DFT-r2SCAN predicts that NaAsTe2 (C2/c, no. 15) has a unit-cell volume of 506.1 Å³ and a number of atoms in the cell of 16. DFT-PBEsol predicts that TaVN2 (P3m1, no. 156) has a unit-cell volume of 46.42 Å³ and a number of formula units Z of 1. DFT-r2SCAN predicts that TaGe (Cmmm, no. 65) has a unit-cell volume (Z = 2) of 77.35 Å³ and a volume per atom of 19.34 Å³. DFT-r2SCAN predicts that LaAuZn2Al (Imm2, no. 44) has a unit-cell volume (10 atoms) of 202.7 Å³. DFT-r2SCAN predicts that Mo6PtGa (Pm-3, no. 200) has a unit-cell volume of 122.3 Å³, a number of atoms in the cell of 8 and a volume per atom of 15.29 Å³. r2SCAN+D3(BJ) gives Al3PSb2 (Imm2, no. 44) a unit-cell volume (Z = 2) of 309.6 Å³. r2SCAN+U+rVV10 gives Ag2MoCl6 (R-3, no. 148) a unit-cell volume (hexagonal axes, Z = 3) of 617.8 Å³ and a volume per atom of 22.88 Å³. DFT-PBEsol gives Ta2NbN3 (P-62m, no. 189) a unit-cell volume (6 atoms) of 67.23 Å³. r2SCAN+rVV10 gives NaZn2GaSe4 (I-4, no. 82) a unit-cell volume (Z = 2) of 388.5 Å³. DFT-r2SCAN gives Fe4AlB4 (Immm, no. 71) a unit-cell volume of 155.2 Å³, a number of atoms in the cell of 18 and a volume per atom of 8.620 Å³. DFT-PBEsol gives Na2CdZnF6 (Fm-3m, no. 225) a unit-cell volume of 580.4 Å³ and a number of formula units Z of 4. DFT-r2SCAN gives LaSc3Se6 (P21/m, no. 11) a unit-cell volume (Z = 2) of 485.2 Å³. DFT-HSE06 gives TaNbS2 (P-31m, no. 162) a unit-cell volume (12 atoms) of 182.0 Å³. r2SCAN+U+rVV10 predicts that VSiF7 (P-1, no. 2) has a unit-cell volume (18 atoms) of 252.5 Å³ and a volume per atom of 14.03 Å³. TM predicts that NaSrSb (F-43m) has a unit-cell volume (Z = 4) of 436.1 Å³ and a volume per atom of 36.34 Å³. rVV10 gives Tl2SnS3 (C2/m, no. 12) a unit-cell volume of 675.6 Å³, a number of atoms in the cell of 24 and a volume per atom of 28.15 Å³.